First-principles data

At the r2SCAN+rVV10 level, C24H24N2O12 (space group P-1) shows a Vzz(N) of -2.52 ×10²¹ V/m², a quadrupole asymmetry parameter for nitrogen of 0.75, a N quadrupolar coupling constant CQ (absolute value) of 1.25 MHz and a highest pure quadrupole resonance frequency of nitrogen of 1.17 MHz.

According to r2SCAN, YCo4Ga (space group #216) has a Vzz(Y) of 0.00 ×10²¹ V/m², a Vzz(Co) of -3.20 ×10²¹ V/m², a quadrupole asymmetry parameter for cobalt of 0.00, a Co quadrupolar coupling constant CQ (absolute value) of 32.5 MHz, a highest pure quadrupole resonance frequency of cobalt of 6.96 MHz and a Vzz(Ga) of 0.00 ×10²¹ V/m².

According to r2SCAN+rVV10, CsTbS2 (space group #166) has a Vzz(Cs) of -17.7 ×10²¹ V/m², a quadrupole asymmetry parameter for cesium of 0.00, a Cs quadrupolar coupling constant CQ (absolute value) of 1.47 MHz, a highest pure quadrupole resonance frequency of cesium of 0.314 MHz, a Vzz(S) of -0.198 ×10²¹ V/m² and a quadrupole asymmetry parameter for sulfur of 0.00.

At the r2SCAN level, AgZnInF6 (space group #163) shows a Vzz(Ag) of 0.53 ×10²¹ V/m², a quadrupole asymmetry parameter for silver of 0.00, a Vzz(Zn) of 1.41 ×10²¹ V/m², a quadrupole asymmetry parameter for zinc of 0.00, a Zn quadrupolar coupling constant CQ (absolute value) of 4.15 MHz and a highest pure quadrupole resonance frequency of zinc of 1.24 MHz.

According to r2SCAN+U+rVV10, In3TiCl6 (space group #14) has a Vzz(Ti) of 6.94 ×10²¹ V/m², a quadrupole asymmetry parameter for titanium of 0.12, a Ti quadrupolar coupling constant CQ (absolute value) of 41.4 MHz and a highest pure quadrupole resonance frequency of titanium of 8.87 MHz.

At the r2SCAN+U level, SrMo4O12 (space group Im-3m) shows a Vzz(Sr) of 0.00 ×10²¹ V/m², a Vzz(Mo) of -2.32 ×10²¹ V/m², a quadrupole asymmetry parameter for molybdenum of 0.00, a Mo quadrupolar coupling constant CQ (absolute value) of 1.23 MHz, a highest pure quadrupole resonance frequency of molybdenum of 0.370 MHz and a Vzz(O) of 2.78 ×10²¹ V/m².

According to r2SCAN+rVV10, SrBi2Ta2O9 (space group #36) has a Vzz(Sr) of -2.61 ×10²¹ V/m², a quadrupole asymmetry parameter for strontium of 0.50, a Sr quadrupolar coupling constant CQ (absolute value) of 19.2 MHz, a highest pure quadrupole resonance frequency of strontium of 3.14 MHz, a Vzz(Bi) of -44.5 ×10²¹ V/m² and a quadrupole asymmetry parameter for bismuth of 0.37.

At the r2SCAN level, Sr3Lu2O6 (space group I4/mmm) shows a Vzz(Lu) of 35.8 ×10²¹ V/m², a quadrupole asymmetry parameter for lutetium of 0.00, a Lu quadrupolar coupling constant CQ (absolute value) of 3024 MHz and a highest pure quadrupole resonance frequency of lutetium of 648 MHz.

At the r2SCAN level, AcNi3Cu2 (space group P6/mmm) shows a Vzz(Cu) of -6.48 ×10²¹ V/m², a quadrupole asymmetry parameter for copper of 0.00, a Cu quadrupolar coupling constant CQ (absolute value) of 34.5 MHz and a highest pure quadrupole resonance frequency of copper of 17.2 MHz.

According to r2SCAN, Ni3Cu3Zn (space group P63/m) has a Vzz(Ni) of -1.14 ×10²¹ V/m², a quadrupole asymmetry parameter for nickel of 0.31, a Ni quadrupolar coupling constant CQ (absolute value) of 4.48 MHz, a highest pure quadrupole resonance frequency of nickel of 2.28 MHz, a Vzz(Cu) of 1.27 ×10²¹ V/m² and a quadrupole asymmetry parameter for copper of 0.96.

According to r2SCAN, Ag2O(SO4) (space group #12) has a Vzz(S) of 2.61 ×10²¹ V/m², a quadrupole asymmetry parameter for sulfur of 0.91, a S quadrupolar coupling constant CQ (absolute value) of 4.38 MHz and a highest pure quadrupole resonance frequency of sulfur of 2.48 MHz.

According to r2SCAN, Au4SnSb2 (space group #15) has a Vzz(Sn) of 14.6 ×10²¹ V/m², a quadrupole asymmetry parameter for tin of 0.53, a Vzz(Sb) of -7.20 ×10²¹ V/m², a quadrupole asymmetry parameter for antimony of 0.32, a Sb quadrupolar coupling constant CQ (absolute value) of 94.5 MHz and a highest pure quadrupole resonance frequency of antimony of 27.8 MHz.

At the r2SCAN level, TiV4Mo5 (space group #123) shows a Vzz(Ti) of 0.29 ×10²¹ V/m², a quadrupole asymmetry parameter for titanium of 0.00, a Ti quadrupolar coupling constant CQ (absolute value) of 1.72 MHz and a highest pure quadrupole resonance frequency of titanium of 0.368 MHz.

According to r2SCAN+rVV10, Ac2GeBr2 (space group #166) has a Vzz(Ac) of 8.50 ×10²¹ V/m², a quadrupole asymmetry parameter for actinium of 0.00, a Vzz(Ge) of 0.012 ×10²¹ V/m², a quadrupole asymmetry parameter for germanium of 0.00, a Ge quadrupolar coupling constant CQ (absolute value) of 0.056 MHz and a highest pure quadrupole resonance frequency of germanium of 0.009 MHz.

According to r2SCAN, Au5Ge2Sb2 (space group #12) has a Vzz(Ge) of 3.77 ×10²¹ V/m², a quadrupole asymmetry parameter for germanium of 0.90, a Ge quadrupolar coupling constant CQ (absolute value) of 17.9 MHz, a highest pure quadrupole resonance frequency of germanium of 2.77 MHz, a Vzz(Sb) of 9.48 ×10²¹ V/m² and a quadrupole asymmetry parameter for antimony of 0.46.

At the r2SCAN+U level, FrCoAlF6 (space group #74) shows a Vzz(Al) of 1.42 ×10²¹ V/m², a quadrupole asymmetry parameter for aluminum of 0.08, an Al quadrupolar coupling constant CQ (absolute value) of 5.04 MHz and a highest pure quadrupole resonance frequency of aluminum of 1.51 MHz.

According to r2SCAN, IrPS (space group P213) has a Vzz(P) of 10.5 ×10²¹ V/m², a quadrupole asymmetry parameter for phosphorus of 0.00, a Vzz(S) of 6.63 ×10²¹ V/m², a quadrupole asymmetry parameter for sulfur of 0.00, a S quadrupolar coupling constant CQ (absolute value) of 11.1 MHz and a highest pure quadrupole resonance frequency of sulfur of 5.56 MHz.

At the r2SCAN level, YRuGa5 (space group #123) shows a Vzz(Y) of -2.27 ×10²¹ V/m² and a quadrupole asymmetry parameter for yttrium of 0.00.

At the r2SCAN level, SrPt2SnSb (space group P21/m) shows a Vzz(Sr) of -2.97 ×10²¹ V/m², a quadrupole asymmetry parameter for strontium of 0.87, a Sr quadrupolar coupling constant CQ (absolute value) of 21.9 MHz, a highest pure quadrupole resonance frequency of strontium of 3.41 MHz, a Vzz(Sn) of 5.24 ×10²¹ V/m² and a quadrupole asymmetry parameter for tin of 0.83.

At the r2SCAN level, CaRhPdP2 (space group #119) shows a Vzz(P) of 3.61 ×10²¹ V/m² and a quadrupole asymmetry parameter for phosphorus of 0.14.

At the r2SCAN level, AgAl4 (space group #87) shows a Vzz(Ag) of 0.92 ×10²¹ V/m², a quadrupole asymmetry parameter for silver of 0.00, a Vzz(Al) of 0.58 ×10²¹ V/m², a quadrupole asymmetry parameter for aluminum of 0.75, an Al quadrupolar coupling constant CQ (absolute value) of 2.05 MHz and a highest pure quadrupole resonance frequency of aluminum of 0.566 MHz.

At the r2SCAN level, CuPS (space group Pnma) shows a Vzz(S) of 16.9 ×10²¹ V/m², a quadrupole asymmetry parameter for sulfur of 0.16, a S quadrupolar coupling constant CQ (absolute value) of 28.4 MHz and a highest pure quadrupole resonance frequency of sulfur of 14.3 MHz.

According to r2SCAN+rVV10, KSrScCl6 (space group #163) has a Vzz(K) of 0.34 ×10²¹ V/m², a quadrupole asymmetry parameter for potassium of 0.00, a K quadrupolar coupling constant CQ (absolute value) of 0.494 MHz, a highest pure quadrupole resonance frequency of potassium of 0.247 MHz, a Vzz(Sr) of 3.34 ×10²¹ V/m² and a quadrupole asymmetry parameter for strontium of 0.00.

At the r2SCAN+rVV10 level, BaHgGa2Br8 (space group R-3) shows a Vzz(Ba) of 0.31 ×10²¹ V/m², a quadrupole asymmetry parameter for barium of 0.00, a Ba quadrupolar coupling constant CQ (absolute value) of 1.75 MHz, a highest pure quadrupole resonance frequency of barium of 0.875 MHz, a Vzz(Ga) of -5.26 ×10²¹ V/m² and a quadrupole asymmetry parameter for gallium of 0.00.

According to r2SCAN, Ba8PtP2 (space group #12) has a Vzz(P) of -1.07 ×10²¹ V/m² and a quadrupole asymmetry parameter for phosphorus of 0.09.

According to r2SCAN+U, KNiInF6 (space group #163) has a Vzz(K) of -1.21 ×10²¹ V/m², a quadrupole asymmetry parameter for potassium of 0.00, a K quadrupolar coupling constant CQ (absolute value) of 1.76 MHz, a highest pure quadrupole resonance frequency of potassium of 0.882 MHz, a Vzz(In) of 4.63 ×10²¹ V/m² and a quadrupole asymmetry parameter for indium of 0.00.

At the r2SCAN level, Ba4Th3PuN8 (space group #166) shows a Vzz(Th) of 44.3 ×10²¹ V/m², a quadrupole asymmetry parameter for thorium of 0.09, a Th quadrupolar coupling constant CQ (absolute value) of 3330 MHz and a highest pure quadrupole resonance frequency of thorium of 997 MHz.

According to r2SCAN, Sc4HfAl2 (space group #166) has a Vzz(Hf) of -4.36 ×10²¹ V/m², a quadrupole asymmetry parameter for hafnium of 0.00, a Hf quadrupolar coupling constant CQ (absolute value) of 356 MHz, a highest pure quadrupole resonance frequency of hafnium of 76.2 MHz, a Vzz(Al) of 0.65 ×10²¹ V/m² and a quadrupole asymmetry parameter for aluminum of 0.00.

According to r2SCAN, PdAgSn (space group #129) has a Vzz(Sn) of -7.60 ×10²¹ V/m² and a quadrupole asymmetry parameter for tin of 0.00.

At the r2SCAN level, Sr2Pd3Zn6 (space group #189) shows a Vzz(Sr) of -0.65 ×10²¹ V/m², a quadrupole asymmetry parameter for strontium of 0.00, a Sr quadrupolar coupling constant CQ (absolute value) of 4.81 MHz, a highest pure quadrupole resonance frequency of strontium of 0.801 MHz, a Vzz(Pd) of -6.73 ×10²¹ V/m² and a quadrupole asymmetry parameter for palladium of 0.27.

According to r2SCAN+rVV10, Fr4ICl3 (space group #65) has a Vzz(I) of 1.12 ×10²¹ V/m², a quadrupole asymmetry parameter for iodine of 0.76, an I quadrupolar coupling constant CQ (absolute value) of 18.7 MHz and a highest pure quadrupole resonance frequency of iodine of 5.13 MHz.

According to r2SCAN, Ti4InSb (space group #12) has a Vzz(In) of 12.5 ×10²¹ V/m², a quadrupole asymmetry parameter for indium of 0.63, an In quadrupolar coupling constant CQ (absolute value) of 232 MHz, a highest pure quadrupole resonance frequency of indium of 37.5 MHz, a Vzz(Sb) of -7.18 ×10²¹ V/m² and a quadrupole asymmetry parameter for antimony of 0.98.